First-principles data

DFT-r2SCAN run on SrPt3In3 (Pmmn, No. 59) finished: states at the Fermi level per eV per atom of its element (Sr 4d) = 0.32, states at the Fermi level per eV per atom of its element (Pt 5d) = 0.30, states at the Fermi level per eV per atom of its element (In 5s) = 0.092, states at the Fermi level per eV per atom of its element (In 5p) = 0.45
DFT-r2SCAN run on VAu2 (Immm, No. 71) finished: states at the Fermi level per eV per atom of its element (V 3d) = 0.94, states at the Fermi level per eV per atom of its element (Au 5d) = 0.082
DFT-r2SCAN run on La6IrGa2 (Amm2, No. 38) finished: states at the Fermi level per eV per atom of its element (La 5d) = 0.74, states at the Fermi level per eV per atom of its element (La 4f) = 0.084, states at the Fermi level per eV per atom of its element (Ir 5d) = 0.27, states at the Fermi level per eV per atom of its element (Ga 4s) = 0.012, states at the Fermi level per eV per atom of its element (Ga 4p) = 0.40
DFT-r2SCAN run on FeNi2 (C2/m, No. 12) finished: states at the Fermi level per eV per atom of its element (Fe 3d) = 0.62, states at the Fermi level per eV per atom of its element (Ni 3d) = 0.76
DFT-r2SCAN run on CaTiVIr2 (I-4m2, No. 119) finished: states at the Fermi level per eV per atom of its element (Ca 3d) = 0.34, states at the Fermi level per eV per atom of its element (Ti 3d) = 0.79, states at the Fermi level per eV per atom of its element (V 3d) = 1.41, states at the Fermi level per eV per atom of its element (Ir 5d) = 0.22
DFT-r2SCAN run on PtInTeO6 (P42nm) finished: states at the Fermi level per eV per atom of its element (Pt 5d) = 0.32, states at the Fermi level per eV per atom of its element (In 5s) = 0.026, states at the Fermi level per eV per atom of its element (In 5p) = 0.030, states at the Fermi level per eV per atom of its element (Te 5s) = 0.26, states at the Fermi level per eV per atom of its element (Te 5p) = 0.026, states at the Fermi level per eV per atom of its element (O 2p) = 0.11
DFT-r2SCAN run on BaRh3Si6 (Cmcm) finished: states at the Fermi level per eV per atom of its element (Ba 5d) = 0.37, states at the Fermi level per eV per atom of its element (Rh 4d) = 0.29, states at the Fermi level per eV per atom of its element (Si 3p) = 0.22
DFT-r2SCAN run on CaRh2In2 (P4/mbm, No. 127) finished: states at the Fermi level per eV per atom of its element (Ca 3d) = 0.17, states at the Fermi level per eV per atom of its element (Rh 4d) = 0.38, states at the Fermi level per eV per atom of its element (In 5s) = 0.027, states at the Fermi level per eV per atom of its element (In 5p) = 0.28
DFT-r2SCAN run on Ba2Au5Si2 (P4/mmm, No. 123) finished: states at the Fermi level per eV per atom of its element (Ba 5d) = 0.47, states at the Fermi level per eV per atom of its element (Au 5d) = 0.036, states at the Fermi level per eV per atom of its element (Si 3p) = 0.27
r2SCAN+U run on Mn2Cm2O7 (Fd-3m) finished: states at the Fermi level per eV per atom of its element (Mn 3d) = 0.020, states at the Fermi level per eV per atom of its element (Cm 6d) = 0.003, states at the Fermi level per eV per atom of its element (Cm 5f) = 0.042, states at the Fermi level per eV per atom of its element (O 2p) = 0.010
DFT-r2SCAN run on Rb8Tl11 (R-3c, No. 167) finished: states at the Fermi level per eV per atom of its element (Tl 6s) = 0.028, states at the Fermi level per eV per atom of its element (Tl 6p) = 0.25
DFT-r2SCAN run on Pr2Tl (Pmmn, No. 59) finished: states at the Fermi level per eV per atom of its element (Pr 5d) = 0.64, states at the Fermi level per eV per atom of its element (Tl 6s) = 0.012, states at the Fermi level per eV per atom of its element (Tl 6p) = 0.37
r2SCAN+rVV10 run on Ca4YTe5 (I4/mmm, No. 139) finished: states at the Fermi level per eV per atom of its element (Ca 3d) = 0.14, states at the Fermi level per eV per atom of its element (Y 4d) = 1.02, states at the Fermi level per eV per atom of its element (Te 5s) = 0.001, states at the Fermi level per eV per atom of its element (Te 5p) = 0.027
DFT-r2SCAN run on Ti5NbZn4 (P4/mmm, No. 123) finished: states at the Fermi level per eV per atom of its element (Ti 3d) = 0.72, states at the Fermi level per eV per atom of its element (Nb 4d) = 0.48, states at the Fermi level per eV per atom of its element (Zn 3d) = 0.009
DFT-r2SCAN run on Y2Pt4Al3Ge (P-4m2, No. 115) finished: states at the Fermi level per eV per atom of its element (Y 4d) = 0.56, states at the Fermi level per eV per atom of its element (Pt 5d) = 0.17, states at the Fermi level per eV per atom of its element (Al 3p) = 0.30, states at the Fermi level per eV per atom of its element (Ge 4s) = 0.008, states at the Fermi level per eV per atom of its element (Ge 4p) = 0.17
r2SCAN+rVV10 run on Nb2NiSe2S4 (C2/m, No. 12) finished: states at the Fermi level per eV per atom of its element (Ni 3d) = 0.13, states at the Fermi level per eV per atom of its element (Nb 4d) = 0.37, states at the Fermi level per eV per atom of its element (Se 4p) = 0.095, states at the Fermi level per eV per atom of its element (S 3p) = 0.056
DFT-r2SCAN run on LaRhGe (P21/c, No. 14) finished: states at the Fermi level per eV per atom of its element (La 5d) = 0.75, states at the Fermi level per eV per atom of its element (La 4f) = 0.097, states at the Fermi level per eV per atom of its element (Rh 4d) = 0.56, states at the Fermi level per eV per atom of its element (Ge 4s) = 0.033, states at the Fermi level per eV per atom of its element (Ge 4p) = 0.53
DFT-r2SCAN run on Sr2CaSn8 (C2/m, No. 12) finished: states at the Fermi level per eV per atom of its element (Sr 4d) = 0.23, states at the Fermi level per eV per atom of its element (Ca 3d) = 0.25, states at the Fermi level per eV per atom of its element (Sn 5s) = 0.034, states at the Fermi level per eV per atom of its element (Sn 5p) = 0.30
DFT-r2SCAN run on Ti2Pd2Zn3 (C2/m, No. 12) finished: states at the Fermi level per eV per atom of its element (Ti 3d) = 0.74, states at the Fermi level per eV per atom of its element (Pd 4d) = 0.12, states at the Fermi level per eV per atom of its element (Zn 3d) = 0.006
DFT-r2SCAN run on B2 ScAl finished: states at the Fermi level per eV per atom of its element (Sc 3d) = 0.53, states at the Fermi level per eV per atom of its element (Al 3p) = 0.093
r2SCAN+rVV10 run on Ba3Pd4Bi2 (C2/m, No. 12) finished: states at the Fermi level per eV per atom of its element (Ba 5d) = 0.16, states at the Fermi level per eV per atom of its element (Pd 4d) = 0.14, states at the Fermi level per eV per atom of its element (Bi 6s) = 0.014, states at the Fermi level per eV per atom of its element (Bi 6p) = 0.28
DFT-r2SCAN run on Sc8SiAs3Te4 (R-3m) finished: states at the Fermi level per eV per atom of its element (Sc 3d) = 0.72, states at the Fermi level per eV per atom of its element (Si 3p) = 0.070, states at the Fermi level per eV per atom of its element (As 4s) = 0.003, states at the Fermi level per eV per atom of its element (As 4p) = 0.048, states at the Fermi level per eV per atom of its element (Te 5s) = 0.003, states at the Fermi level per eV per atom of its element (Te 5p) = 0.072
DFT-r2SCAN run on NiPd2Ag (P4/mmm, No. 123) finished: states at the Fermi level per eV per atom of its element (Ni 3d) = 1.14, states at the Fermi level per eV per atom of its element (Pd 4d) = 0.38, states at the Fermi level per eV per atom of its element (Ag 4d) = 0.058
DFT-r2SCAN run on Zr3PdIn4 (P4/mmm, No. 123) finished: states at the Fermi level per eV per atom of its element (Zr 4d) = 0.82, states at the Fermi level per eV per atom of its element (Pd 4d) = 0.15, states at the Fermi level per eV per atom of its element (In 5s) = 0.022, states at the Fermi level per eV per atom of its element (In 5p) = 0.17
r2SCAN+rVV10 run on MgAgSb (F-43m) finished: states at the Fermi level per eV per atom of its element (Ag 4d) = 0.036, states at the Fermi level per eV per atom of its element (Sb 5s) = 0.017, states at the Fermi level per eV per atom of its element (Sb 5p) = 0.17
DFT-r2SCAN run on NiRhZn4 (C2/m, No. 12) finished: states at the Fermi level per eV per atom of its element (Ni 3d) = 0.36, states at the Fermi level per eV per atom of its element (Rh 4d) = 0.44, states at the Fermi level per eV per atom of its element (Zn 3d) = 0.009
DFT-r2SCAN run on BaMgPd2In4 (Amm2, No. 38) finished: states at the Fermi level per eV per atom of its element (Ba 5d) = 0.30, states at the Fermi level per eV per atom of its element (Pd 4d) = 0.15, states at the Fermi level per eV per atom of its element (In 5s) = 0.051, states at the Fermi level per eV per atom of its element (In 5p) = 0.33
DFT-r2SCAN run on Hf3Pd4As4 (Pm, No. 6) finished: states at the Fermi level per eV per atom of its element (Hf 5d) = 0.14, states at the Fermi level per eV per atom of its element (Pd 4d) = 0.051, states at the Fermi level per eV per atom of its element (As 4s) = 0.004, states at the Fermi level per eV per atom of its element (As 4p) = 0.051
DFT-r2SCAN run on YTi2Co3 (P4/mmm, No. 123) finished: states at the Fermi level per eV per atom of its element (Y 4d) = 0.33, states at the Fermi level per eV per atom of its element (Ti 3d) = 0.40, states at the Fermi level per eV per atom of its element (Co 3d) = 0.14
DFT-r2SCAN run on Ba2In4Ga3Ge (P-4m2) finished: states at the Fermi level per eV per atom of its element (Ba 5d) = 0.15, states at the Fermi level per eV per atom of its element (In 5s) = 0.032, states at the Fermi level per eV per atom of its element (In 5p) = 0.14, states at the Fermi level per eV per atom of its element (Ga 4s) = 0.030, states at the Fermi level per eV per atom of its element (Ga 4p) = 0.22, states at the Fermi level per eV per atom of its element (Ge 4s) = 0.072
DFT-r2SCAN run on NiIrGaAl (P4mm, No. 99) finished: states at the Fermi level per eV per atom of its element (Ni 3d) = 0.49, states at the Fermi level per eV per atom of its element (Ir 5d) = 0.39, states at the Fermi level per eV per atom of its element (Ga 4s) = 0.036, states at the Fermi level per eV per atom of its element (Ga 4p) = 0.18, states at the Fermi level per eV per atom of its element (Al 3p) = 0.17
DFT-r2SCAN run on CaMg8Cu4 (I4/mmm, No. 139) finished: states at the Fermi level per eV per atom of its element (Ca 3d) = 0.87, states at the Fermi level per eV per atom of its element (Cu 3d) = 0.072